{"compound": "rhombohedral VNiIr2", "space_group": "R-3m", "method": "DFT-r2SCAN", "V 3d partial density of states at the Fermi level per eV per V atom": 0.58, "Ni 3d partial density of states at the Fermi level per eV per Ni atom": 0.81, "Ir 5d partial density of states at the Fermi level per eV per Ir atom": 0.39}
{"compound": "orthorhombic gallium(III) oxide(010) slab", "space_group": "Pbcn", "system": "10.0 Å film", "method": "SevenNet-l3i5 (machine-learned potential)", "surface energy [J m-2]": 1.35}
{"compound": "α-hafnium tungstate", "system": "p-type carriers", "method": "HSE06+SOC", "remark": "The holes are so heavy that they may hop rather than move in bands, which the calculation assumes", "thermoelectric power (TEP) at 600 K with doping of 1e+18 per cubic centimetre [μV K⁻¹]": 799, "thermoelectric power (TEP) at 600 K with doping of 1e+19 per cubic centimetre [μV K⁻¹]": 600, "thermoelectric power (TEP) at 600 K with doping of 1e+20 per cubic centimetre [μV K⁻¹]": 402, "thermoelectric power (TEP) at 600 K with doping of 1e+21 per cubic centimetre [μV K⁻¹]": 201}
{"compound": "anti-Th3P4-type Tb4Bi3", "method": "r2SCAN+rVV10", "rigidity modulus [GPa]": 32.6, "modulus of elasticity in tension [GPa]": 83.7, "lateral contraction ratio ν": 0.28, "crystal density [g/cc]": 10.3, "bulk modulus [GPa]": 64.7, "AU": 0.36}
{"compound": "Na6SnI8", "space_group": "Fm-3m", "method": "r2SCAN+rVV10 shifted to the HSE06 gap", "long-wavelength refractive index": 2.02, "ion-clamped dielectric constant": 4.07, "RI at 589 nm": 2.11, "Abbe number Vd": 14, "photon energy at which the direct absorption coefficient reaches 1 μm⁻¹ [eV]": 3.58, "calculated optical absorption onset relative to Eg [eV]": 0.22}
{"compound": "Ag(001)/N-terminated Ta2N(−12−11) (ε-Fe2N structure)", "method": "r2SCAN+rVV10", "work of separation (WoS) [J m-2]": 2.21, "work of adhesion (limited to the metal's work of cohesion) [J m-2]": 2.21, "contact angle θ [deg]": 45, "vertical distance across the interface [Å]": 1.52}
{"compound": "rhombohedral Rh4AlSi3", "space_group": "R3", "method": "DFT-r2SCAN", "electric field gradient Vzz at Al [×10²¹ V/m²]": -1.45, "asymmetry parameter of the electric field gradient at Al": 0.00, "size of the Al NMR quadrupolar coupling CQ [MHz]": 5.14, "frequency of the uppermost Al NQR line [MHz]": 1.54, "electric field gradient Vzz at Si [×10²¹ V/m²]": -2.45, "asymmetry parameter of the electric field gradient at Si": 0.30}
{"compound": "amorphous Hf50Y33Zr17 oxynitride with 22% N", "method": "r2SCAN+rVV10", "remark": "a learned potential made the glass", "vibrational specific heat (harmonic, T = 500 K) [kJ/(kg K)]": 0.373, "vibrational specific heat (harmonic, T = 600 K) [kJ/(kg K)]": 0.384}
{"compound": "tetragonal ScRu2Al2", "space_group": "P4/mbm", "method": "DFT-r2SCAN", "E_f [eV per atom]": -0.62}
{"compound": "Y2AuO2", "space_group": "I4/mmm", "method": "r2SCAN+D3(BJ)", "density of states within about 0.2 eV of the Fermi energy [states/eV per atom]": 0.172}
{"compound": "film of F-43m SiC(110) on R-3 Ba2BiSbO6(10-14)", "method": "r2SCAN+rVV10 with HSE06 band edges", "barrier height for holes going from the film to the substrate [eV]": -0.0144, "barrier height for electrons going from the substrate to the film [eV]": -0.492}
{"compound": "triclinic RbSnS3", "space_group": "P-1", "method": "r2SCAN+rVV10", "hole effective mass along a direction 4° from [111] [m₀]": 1.1, "hole effective mass along a direction 14° from [01−1] [m₀]": 4.8, "hole eff. mass (11° from a) [m₀]": 7.6}
{"compound": "chalcopyrite cadmium germanium arsenide", "space_group": "I-42d", "system": "p-type carriers", "method": "r2SCAN+SOC", "remark": "The undoped crystal's own electrons and holes change the coefficient by 10 μV/K or more up to 10¹⁹ per cm³ at 600 K and up to 10¹⁹ at 900 K, and the second set's often at heavier doping and lower temperature too. Those values, of which some even have their sign reversed, hang on the gap, and on giving electrons and holes the same relaxation time. r2SCAN usually makes a gap too narrow. HSE06 gives these bands a gap of 0.52 eV", "(S²σ/τ)_max at T = 300 K [×10¹⁰ W/(m K² s)]": 6.9, "(S²σ/τ)_max at T = 600 K [×10¹⁰ W/(m K² s)]": 25, "(S²σ/τ)_max at T = 900 K [×10¹⁰ W/(m K² s)]": 47}
{"compound": "Si78C7N10H5 glass (at.%, 2.348 g/cc)", "method": "r2SCAN+rVV10", "remark": "a learned potential made the glass", "modulus of elasticity in tension [GPa]": 128.838, "mean bond distance [Å]": 2.209, "ΔE_form [eV per atom]": 0.059, "calculated pressure [GPa]": -2.042}
{"compound": "orthorhombic Li3AlSiO5", "space_group": "Pna21", "method": "DFT-r2SCAN", "VB1–VB2 splitting [eV]": 0.00}
{"compound": "Zn2Mo3O8", "space_group": "P63mc", "method": "DFT-r2SCAN", "fixed-lattice el-ph contribution to dE_g/dT at 300 K [meV/K]": -0.71, "electron-phonon zero-point renormalization of the band gap (fixed lattice) [meV]": -629, "constant-volume vibrational band-gap renormalisation at 300 K [meV]": -737}
{"compound": "rhombohedral Pa2O4F", "space_group": "R-3m", "method": "DFT-r2SCAN", "absolute local spin moment on Pa including SOC [μ_B]": 0.28, "total spin magnetization with SOC [μB per formula unit]": 0.71}
{"compound": "cubic Fe3As(111) slab", "space_group": "Pm-3m", "system": "4.1 Å film", "method": "DFT (LDA)", "magnetization M [μB/atom]": 1.46}
{"compound": "monoclinic Gd3Y13O24", "space_group": "C2", "method": "DFT-r2SCAN", "magnetization M [μB/atom]": 0.17}
{"compound": "hexagonal UReB3", "space_group": "P63/mmc", "system": "+3.6% biaxial strain in the (0001) plane", "method": "mBEEF", "density of states within about 0.2 eV of the Fermi energy [states/eV per atom]": 0.816, "energy relative to the unstrained structure [meV atom⁻¹]": 54.86, "mean in-plane stress σ∥ (positive = tensile) [GPa]": 20.96}
{"compound": "SeBr2", "space_group": "Fd-3m", "method": "r2SCAN+rVV10", "CIELAB lightness": 67, "CIE a*": 6, "color parameter b*": 21, "C* value in CIELAB color space": 22}
{"compound": "Y4Co4Al", "space_group": "C2/m", "method": "DFT-r2SCAN", "Y 4d partial density of states at the Fermi level per eV per Y atom": 0.62, "Co 3d partial density of states at the Fermi level per eV per Co atom": 0.59, "Al 3p partial density of states at the Fermi level per eV per Al atom": 0.51}
{"compound": "SrZrO3/K0.5Na0.5SbO3 on KTaO3(001)", "method": "a dielectric-dependent hybrid+SOC", "remark": "this method failed a lab check: barrier for electrons", "barrier height for electrons going from the first layer to the second layer [eV]": -4.00}
{"compound": "K2Fe2NpO6", "space_group": "Cm", "system": "237Np Mössbauer spectrum", "method": "DFT-r2SCAN", "δ(Np) relative to NpAl2 [mm/s]": -55}
{"compound": "NiAu2Zn", "space_group": "Fm-3m", "system": "197Au Mössbauer spectrum", "method": "DFT-r2SCAN", "Au Mössbauer ΔEQ [mm/s]": 0.00}
{"compound": "orthorhombic K7O2I3", "space_group": "Cmmm", "method": "r2SCAN+rVV10", "band-gap shift per unit pressure [meV/GPa]": 104, "calculated ∂Eg/∂(ln V) [eV]": -1.61, "calculated direct band gap deformation potential ∂Eg,dir/∂ln V [eV]": -1.68, "bulk modulus [GPa]": 15.4}
{"compound": "73GeO2·11SiO2·10ZnO·6TiO2 glass", "method": "r2SCAN+rVV10", "remark": "a learned potential made the glass", "mass per unit volume [g/cc]": 3.738, "modulus of elasticity in tension [GPa]": 51.679, "average coordination number of the cations": 4.121, "mean bond distance [Å]": 1.769, "ΔE_form [eV per atom]": -1.933}
{"compound": "ThRuHg", "space_group": "Cmcm", "method": "DFT-r2SCAN", "DOS(EF) (with SOC) [per eV per atom]": 0.42}
{"compound": "C18H14AuCl2PSe", "space_group": "P-1", "method": "r2SCAN+rVV10", "calculated smallest valence-to-conduction band separation at the same k-point [eV]": 2.50, "calculated E_gap with SO coupling [eV]": 2.51}
{"compound": "YPtSi2", "space_group": "Immm", "method": "DFT-r2SCAN", "average Bader volume of Y [Å^3]": 14.8, "average Bader volume of Pt [Å^3]": 24.4, "average Bader volume of Si [Å^3]": 16.4}
{"compound": "NaCuHgHfO4", "space_group": "Pbcm", "method": "DFT-HSE06", "volume per atom [Å³ per atom]": 15.1}
{"compound": "orthorhombic BaMg3In3", "space_group": "Pmmn", "method": "DFT-r2SCAN", "Ba 5d partial density of states at the Fermi level per eV per Ba atom": 0.42, "In 5s partial density of states at the Fermi level per eV per In atom": 0.039, "In 5p partial density of states at the Fermi level per eV per In atom": 0.54}